Computed values

With r²SCAN, we obtain for AlGa2P3 in Cmc21 a total spin moment per formula unit of 0.00 μB. Calculations on Cl6MgTi in P-31m with r2SCAN+U+rVV10 yield a net magnetic moment of 0.00 μB per formula unit. With r²SCAN, we obtain for dolomite CaMg(CO3)2 in R-3 a magnetic moment of 0.00 μB per formula unit. Calculations on Ho2Te5 in Cmcm with r2SCAN+D4 (remark: 4f moments left out) yield a total magnetic moment of 0.00 μB/formula unit. Calculations on O8SnV3 in P1 with r2SCAN+U yield a M_tot of 3.0 μB per formula unit. With r2SCAN+D4, we obtain for As2Se in P-3m1 a M_tot of 0.00 μB per formula unit. Calculations on CoPRh in P4/nmm with r²SCAN yield a total spin moment per formula unit of 0.00 μB. With PBEsol+SOC, we obtain for Ba2FeO6W in Fm-3m a magnetic moment per formula unit of 4.00 μB. With GGA-PBE, we obtain for B6Ni21Zr2 in Fm-3m a magnetic moment of 0.00 μB per formula unit. With LDA, we obtain for Cu2MnZr in P4mm (remark: another spin order may be lower) a net magnetic moment of 3.03 μB/formula unit. With r²SCAN, we obtain for BIrY in P212121 a total magnetic moment per formula unit of 0.00 μB. Calculations on Cu2NiZr in P21/c with r²SCAN yield a magnetic moment per formula unit of 0.00 μB. Calculations on Br32Cd7In16Zn in C2/m with HSEsol yield a magnetic moment of 0.00 μB per formula unit. Calculations on MgO9Rh2Sr3 in P-3m1 with r²SCAN yield a net magnetic moment of 0.00 μB per formula unit. With r²SCAN, we obtain for antiperovskite Fe3InN a total spin moment of 6.28 μB per formula unit. Calculations on AsSSc2 in R-3m with r²SCAN yield a total spin moment of 0.00 μB/formula unit. Calculations on FeZn2 in Cmcm with r²SCAN yield a total magnetic moment of 2.54 μB/formula unit. With GGA-PBEsol, we obtain for N5Sc4Ti in I4/m a total spin moment of 0.00 μB per formula unit. Calculations on Sc3CoRh2Pt6 in C2/m with GGA-PBEsol (remark: another spin order may be lower) yield a total magnetic moment per formula unit of 1.82 Bohr magnetons. With r²SCAN, we obtain for NiSi2Zr6 in I4/m a magnetic moment per formula unit of 0.00 μB. Calculations on B12Ta in Fm-3m with r²SCAN yield a magnetic moment of 0.00 μB per formula unit. Calculations on BrClH2Mn2O2 in P3m1 with r2SCAN+U+rVV10 yield a magnetic moment of 0.00 μB/formula unit. With r²SCAN, we obtain for CZr in P63/mmc a magnetic moment of 0.00 μB/formula unit. Calculations on InRu2Th2 in P4/mbm with GGA-PBEsol yield a total magnetic moment of 0.00 μB/formula unit.